O on P's site in marcasite-type FeP2 in Pnnm (in the growth that favours it most) was studied in r2SCAN with HSE06 band edges, where its defect formation energy ΔH_D,q (q = +1, E_F = E_V) equals 1.83 eV.

P on Si's site in forsterite (Mg2SiO4) in Pnma (in the growth that favours it most) was studied in r2SCAN with HSE06 band edges, where its defect formation energy ΔH_D,q (q = +1, E_F = E_V) equals -3.76 eV and its defect formation energy ΔH_D,q (q = -1, E_F = E_V) equals 7.73 eV.

Within r2SCAN with HSE06 band edges, Si on Ga's site in Ag2GaAlO4 in P-3m1 (in equilibrium with the phases into which the crystal would decompose) is found to have a defect formation energy ΔH_D,q (q = +1, E_F = E_V) of -0.38 eV and a defect formation energy ΔH_D,q (q = 0, E_F = E_V) of 1.99 eV.

Within r2SCAN with HSE06 band edges, the Zn vacancy (V_{Zn}) in rhombohedral Sr3ZnPtO6 in R-3c (in the growth regime where the defect forms most readily) (remark: further charges may be stable) is found to have a defect formation energy ΔH_D,q (q = -1, E_F = E_V) of 2.64 eV and a defect formation energy ΔH_D,q (q = -2, E_F = E_V) of 4.06 eV.

Interstitial Au in Ag3AuSe2 in I4132 (in the growth that favours it most) was studied in r2SCAN with HSE06 band edges, where its defect formation energy ΔH_D,q (q = +1, E_F = E_V) equals 0.33 eV and its defect formation energy ΔH_D,q (q = 0, E_F = E_V) equals 1.21 eV.

Within r2SCAN with HSE06 band edges, the Ta vacancy (V_{Ta}) in T-YTaO4 in I41/a (in the growth regime where the defect forms most readily) is found to have a defect formation energy ΔH_D,q (q = +2, E_F = E_V) of 2.49 eV, a defect formation energy ΔH_D,q (q = 0, E_F = E_V) of 5.73 eV, a defect formation energy ΔH_D,q (q = -1, E_F = E_V) of 8.03 eV, a defect formation energy ΔH_D,q (q = -2, E_F = E_V) of 10.32 eV and a defect formation energy ΔH_D,q (q = -4, E_F = E_V) of 16.16 eV.

Substitutional Ni on the Ta site (Ni_{Ta}) in double perovskite Sr2InTaO6 (in the growth regime where the defect forms most readily) was studied in r2SCAN with HSE06 band edges, where its defect formation energy ΔH_D,q (q = -4, E_F = E_V) equals 15.43 eV.

Substitutional Ta on the Mo site (Ta_{Mo}) in tetragonal BaMoO4 (in the growth regime where the defect forms most readily) was studied in r2SCAN with HSE06 band edges (remark: further charges may be stable), where its defect formation energy ΔH_D,q (q = +1, E_F = E_V) equals 1.05 eV, its defect formation energy ΔH_D,q (q = 0, E_F = E_V) equals 2.25 eV and its defect formation energy ΔH_D,q (q = -1, E_F = E_V) equals 4.04 eV.

Within r2SCAN with HSE06 band edges, Cr on Cu's site in Cu3VTe3S in R3m (in the growth that favours it most) is found to have a defect formation energy ΔH_D,q (q = +1, E_F = E_V) of 1.40 eV, a defect formation energy ΔH_D,q (q = 0, E_F = E_V) of 1.42 eV and a defect formation energy ΔH_D,q (q = -1, E_F = E_V) of 2.27 eV.

Within r2SCAN+rVV10 with HSE06 band edges, substitutional Ba on the Rb site (Ba_{Rb}) in orthorhombic Rb2AgNbS4 in Fddd (in the growth regime where the defect forms most readily) (remark: further charges may be stable) is found to have a defect formation energy ΔH_D,q (q = +1, E_F = E_V) of -0.70 eV and a defect formation energy ΔH_D,q (q = 0, E_F = E_V) of 1.59 eV.

Within r2SCAN with HSE06 band edges, substitutional F on the O site (F_{O}) in double perovskite Sr2YTaO6 (4e (0.18, 0.02, 0.27), under optimal growth conditions for forming this defect) (remark: further charges may be stable) is found to have a defect formation energy ΔH_D,q (q = +1, E_F = E_V) of -3.50 eV and a defect formation energy ΔH_D,q (q = 0, E_F = E_V) of 1.42 eV.

Substitutional N on the Te site (N_{Te}) in monoclinic CaAgSbTe3 in P21/m (2e (0.58, 0.25, 0.34), under optimal growth conditions for forming this defect) was studied in r2SCAN+rVV10 with HSE06 band edges, where its defect formation energy ΔH_D,q (q = 0, E_F = E_V) equals 3.15 eV and its defect formation energy ΔH_D,q (q = -1, E_F = E_V) equals 3.16 eV.

Substitutional O on the I site (O_{I}) in monoclinic Rb3Tl2I5 in C2/m (2c position, (x, y, z) = (0, 0, 0.5), growth chemical potentials minimizing the defect's E_form) was studied in r2SCAN+rVV10 with HSE06 band edges, where its defect formation energy ΔH_D,q (q = +1, E_F = E_V) equals 1.28 eV, its defect formation energy ΔH_D,q (q = 0, E_F = E_V) equals 1.97 eV and its defect formation energy ΔH_D,q (q = -1, E_F = E_V) equals 2.99 eV.

Substitutional Li on the Mg site (Li_{Mg}) in tetragonal Ag2MgSnS4 in I-4 (in the growth regime where the defect forms most readily) was studied in r2SCAN with HSE06 band edges, where its defect formation energy ΔH_D,q (q = 0, E_F = E_V) equals 1.10 eV and its defect formation energy ΔH_D,q (q = -1, E_F = E_V) equals 1.21 eV.

The Au vacancy (V_{Au}) in cubic Ag3AuSeS in I213 (in the growth regime where the defect forms most readily) was studied in r2SCAN with HSE06 band edges, where its defect formation energy ΔH_D,q (q = +1, E_F = E_V) equals 0.56 eV and its defect formation energy ΔH_D,q (q = -1, E_F = E_V) equals 1.18 eV.

Within r2SCAN with HSE06 band edges, N vacancy in Al3O3N in R-3m (in the growth that favours it most) (remark: further charges may be stable) is found to have a defect formation energy ΔH_D,q (q = +3, E_F = E_V) of -4.60 eV, a defect formation energy ΔH_D,q (q = +2, E_F = E_V) of -3.46 eV, a defect formation energy ΔH_D,q (q = +1, E_F = E_V) of -1.74 eV, a defect formation energy ΔH_D,q (q = 0, E_F = E_V) of 3.47 eV, a defect formation energy ΔH_D,q (q = -1, E_F = E_V) of 9.48 eV and a defect formation energy ΔH_D,q (q = -2, E_F = E_V) of 15.50 eV.

A Cu interstitial defect (Cu_{i}) in aragonite CaCO3 in Pnma (in the growth regime where the defect forms most readily) was studied in r2SCAN with HSE06 band edges (remark: further charges may be stable), where its defect formation energy ΔH_D,q (q = +2, E_F = E_V) equals -1.74 eV, its defect formation energy ΔH_D,q (q = +1, E_F = E_V) equals -0.36 eV, its defect formation energy ΔH_D,q (q = 0, E_F = E_V) equals 5.00 eV and its defect formation energy ΔH_D,q (q = -1, E_F = E_V) equals 10.23 eV.

Substitutional Nb on the Mo site (Nb_{Mo}) in bulk Janus 2H-MoSeS (in the growth regime where the defect forms most readily) was studied in r2SCAN+rVV10 with HSE06 band edges, where its defect formation energy ΔH_D,q (q = 0, E_F = E_V) equals 0.37 eV and its defect formation energy ΔH_D,q (q = -1, E_F = E_V) equals 0.45 eV.

Substitutional Ni on the Mg site (Ni_{Mg}) in cubic MgZn3S4 in P-43m (in the growth regime where the defect forms most readily) was studied in r2SCAN with HSE06 band edges, where its defect formation energy ΔH_D,q (q = +1, E_F = E_V) equals -0.23 eV, its defect formation energy ΔH_D,q (q = 0, E_F = E_V) equals 0.39 eV, its defect formation energy ΔH_D,q (q = -1, E_F = E_V) equals 2.95 eV and its defect formation energy ΔH_D,q (q = -2, E_F = E_V) equals 6.97 eV.

Within r2SCAN with HSE06 band edges, F on O's site in HfOS in P213 (in the growth that favours it most) (remark: further charges may be stable) is found to have a defect formation energy ΔH_D,q (q = +1, E_F = E_V) of -2.18 eV and a defect formation energy ΔH_D,q (q = 0, E_F = E_V) of 1.77 eV.

Substitutional Tm on the Na site (Tm_{Na}) in tetragonal CsNaTe in P4/nmm (in the growth regime where the defect forms most readily) was studied in r2SCAN+rVV10 with HSE06 band edges (remark: further charges may be stable), where its defect formation energy ΔH_D,q (q = +2, E_F = E_V) equals -3.11 eV and its defect formation energy ΔH_D,q (q = +1, E_F = E_V) equals -1.19 eV.

Within r2SCAN+rVV10 with HSE06 band edges, the Ba vacancy (V_{Ba}) in tetragonal Ba3InSe4Br in I4/mcm (8h position, fractional coordinates 0.15, 0.65, 0, optimal growth conditions for forming this defect) (remark: further charges may be stable) is found to have a defect formation energy ΔH_D,q (q = +2, E_F = E_V) of 0.07 eV, a defect formation energy ΔH_D,q (q = 0, E_F = E_V) of 1.36 eV, a defect formation energy ΔH_D,q (q = -1, E_F = E_V) of 2.08 eV and a defect formation energy ΔH_D,q (q = -2, E_F = E_V) of 2.98 eV.

Within r2SCAN with HSE06 band edges, substitutional N on the O site (N_{O}) in orthorhombic MgZn2O3 in Imm2 (Wyckoff position 4d (0, 0.17, 0.75), growth conditions most favorable for the defect) is found to have a defect formation energy ΔH_D,q (q = +1, E_F = E_V) of 1.80 eV, a defect formation energy ΔH_D,q (q = 0, E_F = E_V) of 2.59 eV and a defect formation energy ΔH_D,q (q = -1, E_F = E_V) of 4.73 eV.

Ta on Mo's site in Mo2O4(P2O7) in Pnma (site 4c at 0.25 0.25 0.48, in the growth that favours it most) was studied in r2SCAN with HSE06 band edges (remark: further charges may be stable), where its defect formation energy ΔH_D,q (q = +3, E_F = E_V) equals -0.17 eV, its defect formation energy ΔH_D,q (q = 0, E_F = E_V) equals 2.96 eV and its defect formation energy ΔH_D,q (q = -1, E_F = E_V) equals 4.81 eV.